First-principles data

B2AsP [Pna21] was studied in HSE06, where its theoretical band gap equals 1.82 eV.
Within r²SCAN, Y3PdPt2InSn2 [Amm2, No. 38] is found to have a bulk modulus of 110 GPa.